Simulation summary

* CsK2Cu2Cl7 (Ccce): r2SCAN+rVV10 volume of the unit cell 1226 Å³, number of atoms in the cell 48